{"compound": "ordered AgIn₀.₅Ga₀.₅TeSe", "space_group": "C2", "method": "the study of doping limits (r2SCAN, against HSE06's band edges)", "n-type pinning energy below the CBM [eV]": 0.05, "p-type pinning energy relative to the VBM [eV]": 0.07, "lower of the two doping limits, each measured into the gap from its band edge [eV]": 0.05}
{"compound": "AgCuGeSe₄Zn", "space_group": "I4̄", "method": "the study of doping limits (r2SCAN+rVV10, against HSE06's band edges)", "n-type pinning energy below the CBM [eV]": 0.34, "p-type pinning energy relative to the VBM [eV]": 0.38}
{"compound": "MgZn2Te3", "space_group": "Cc", "method": "the study of doping limits (r2SCAN+rVV10, against HSE06's band edges)", "n-type pinning energy below the CBM [eV]": 0.499, "p-type pinning energy relative to the VBM [eV]": -0.22}
{"compound": "Al₂GaN₃", "space_group": "Cm", "method": "the study of doping limits (r2SCAN, against HSE06's band edges)", "n-type pinning energy below the CBM [eV]": -0.17, "p-type pinning energy relative to the VBM [eV]": 0.42}